Task: estimate the PBEsol with spin–orbit coupling result for In3Au2RhY3 [P-62m, No. 189].
Answer: plasma energy (a) 2.4 eV and plasma energy (c) 4.8 eV

Q: What does r²SCAN+rVV10 give for Ga4ZnCo2Ge [P2, No. 3]?
A: The volume is 15 Å³ per atom.